Simulation summary

- hexagonal MgPdTb (P-62m): DFT (r2SCAN) (remark: 4f moments left out) magnetic moment 0.00 μB per formula unit
- tetragonal Cl<sub>4</sub>Cs<sub>2</sub>Mn (I4/mmm): HISS (remark: not the ground state) magnetic moment 5.00 μB per formula unit
- monoclinic Br<sub>2</sub>NbS<sub>2</sub> (C2/m): optB86b-vdW magnetic moment 0.00 μB per formula unit
- hexagonal OZr (P-62m): DFT (r2SCAN) magnetic moment 0.00 μB per formula unit
- orthorhombic NbO<sub>4</sub>V (Cmmm): DFT (PBEsol) (remark: other calculations of this phase find no net moment) magnetic moment 1.80 μB per formula unit
- orthorhombic Rh<sub>2</sub>Si (Pnma): vdW-DF3-opt2 magnetic moment 0.00 μB per formula unit
- monoclinic CaMoN<sub>3</sub>Na (Cc): DFT (PBE) magnetic moment 0.00 μB per formula unit
- orthorhombic Ba<sub>4</sub>Cu<sub>5</sub>FeO<sub>14</sub>Y<sub>2</sub> (Cmmm): DFT (r2SCAN) magnetic moment 0.00 μB per formula unit
- orthorhombic Bi<sub>4</sub>O<sub>7</sub> (Cmcm): DFT (r2SCAN) magnetic moment 0.00 μB per formula unit
- C6H10Cl2CuN14 (P21/c): r2SCAN+rVV10 magnetic moment 1.00 μB per formula unit
- rhombohedral F<sub>6</sub>KSb (R-3m): DFT (r2SCAN) magnetic moment 0.00 μB per formula unit
- monoclinic AsRuTe (P2<sub>1</sub>/c): DFT (r2SCAN) magnetic moment 0.00 μB per formula unit
- MnFe3Te4 (Cm): DFT (r2SCAN) magnetic moment 0.00 μB per formula unit
- tetragonal BrClLi<sub>2</sub> (P4/mmm): DFT (r2SCAN) magnetic moment 0.00 μB per formula unit
- tetragonal BeLiN (P4/nmm): r2SCAN+rVV10 magnetic moment 0.00 μB per formula unit
- orthorhombic In<sub>6</sub>Rh<sub>3</sub>Te (Fmm2): DFT (r2SCAN) magnetic moment 0.00 μB per formula unit
- rhombohedral AgF<sub>3</sub>TeTh (R3m): DFT (r2SCAN) magnetic moment 0.00 μB per formula unit
- monoclinic IrLa<sub>6</sub>Te<sub>5</sub> (C2/m): r2SCAN+rVV10 magnetic moment 1.27 μB per formula unit
- Zn3P2S8 (P-4n2): DFT (r2SCAN) magnetic moment 0.00 μB per formula unit
- trigonal Al<sub>3</sub>Fe<sub>4</sub>Ti<sub>2</sub> (P-3m1): DFT (r2SCAN) magnetic moment 1.00 μB per formula unit
- trigonal FeO<sub>6</sub>SbY (P312): r2SCAN+U (remark: the magnetic order is undecided) magnetic moment 4.00 μB per formula unit
- monoclinic Bi<sub>23</sub>MoS<sub>6</sub>Se<sub>30</sub> (Cm): r2SCAN+rVV10 (remark: the magnetic order is undecided) magnetic moment 2.98 μB per formula unit
- tetragonal Mn<sub>7</sub>N<sub>2</sub>Zn (P4/mmm): DFT (r2SCAN) magnetic moment 11.55 μB per formula unit
- rhombohedral MgSeTe<sub>4</sub>Zn<sub>4</sub> (R3m): HSE06+D3 magnetic moment 0.00 μB per formula unit
- cubic Co<sub>2</sub>PbV (Fm-3m): DFT-LDA (remark: another spin order may be lower) magnetic moment 2.23 μB per formula unit
- NaAlGe (P4/nmm): DFT (r2SCAN) magnetic moment 0.00 μB per formula unit
- orthorhombic IrMoNi<sub>2</sub> (Pnma): DFT (r2SCAN) magnetic moment 0.00 μB per formula unit
- CdZn3S4 (I-42m): DFT (r2SCAN) magnetic moment 0.00 μB per formula unit
- tetragonal CoNiSi<sub>2</sub>V<sub>2</sub> (P-4m2): RPBE (remark: another spin order may be lower) magnetic moment 0.73 μB per formula unit
- Sr3AgHClF3 (Imm2): DFT (r2SCAN) magnetic moment 0.00 μB per formula unit
- monoclinic Al<sub>2</sub>LaO<sub>6</sub>Y (P2<sub>1</sub>/m): DFT (PBE) magnetic moment 0.00 μB per formula unit
- orthorhombic MnO<sub>2</sub> (Pbcn): r2SCAN+U magnetic moment 0.00 μB per formula unit